[r2SCAN+rVV10] YBiIn2O6 (P31m, trigonal): unit cell volume (Z = 3) = 432.0 Å³
[r2SCAN+U] NaCu2O4 (I4_1/a, tetragonal): unit cell volume (Z = 4) = 312.2 Å³
[r2SCAN+rVV10] Ti2AlSi3 (Amm2, orthorhombic): volume of the unit cell = 173.4 Å³, number of atoms in the cell = 12, volume per atom = 14.45 Å³
[r²SCAN] ZrTi2 (Cmcm, orthorhombic): conventional cell volume (Z = 4) = 232.7 Å³
[GGA-PBEsol] Sc2MgCdGa2O8 (Pm, monoclinic): unit cell volume = 165.0 Å³, number of formula units Z = 1
[HISS] ordered Sn0.2Ge0.4Si0.4 (R3m, rhombohedral): conventional cell volume (hexagonal axes, 30 atoms) = 706.2 Å³
[DFT-LDA] V2WGe6 (C222, orthorhombic): unit cell volume = 254.7 Å³, number of atoms in the cell = 18
[DFT-LDA] CsLiTlBi (R3m, rhombohedral): unit cell volume (hexagonal axes, Z = 3) = 413.3 Å³
[PBE+D3(BJ)] SbVC2 (R3m, rhombohedral): cell volume (hexagonal axes) = 191.6 Å³, number of formula units Z = 3
[GGA-PBEsol] AgS3 (Im-3m, cubic): conventional cell volume = 133.2 Å³, number of atoms in the cell = 8
[GGA-PBE] Na4PdPtAs4 (C2/m, monoclinic): volume of the unit cell (20 atoms) = 465.3 Å³
[PET-OMat-S (machine-learned potential)] Ti4PtCu (P4/mmm, tetragonal): conventional cell volume = 94.87 Å³, number of atoms in the cell = 6, volume per atom = 15.81 Å³